Calculated properties

WZr4 in P-1 by r²SCAN => unit cell volume (5 atoms) 108.2 Å³
CdGeSi2O7 in C2 by PBEsol => cell volume V 240.3 Å³, number of atoms in the cell 22
Sn2Cu2Pd3Ni in Pmmm by r²SCAN => unit-cell volume 236.9 Å³, number of formula units Z 2
NbCrMo2C2N2 in P-3m1 by PBEsol => unit-cell volume (Z = 2) 156.4 Å³
antiperovskite AlLu3C in Pm-3m by HISS => conventional cell volume 106.5 Å³, number of atoms in the cell 5
BiIn2LiS2 in I-4m2 by r²SCAN => unit cell volume 327.7 Å³, number of atoms in the cell 12
MgLiNaS2 in P3m1 by r²SCAN => cell volume (Z = 1) 97.70 Å³
AlInCu2O4 in P-3m1 by PBE => volume of the unit cell 97.17 Å³, number of formula units Z 1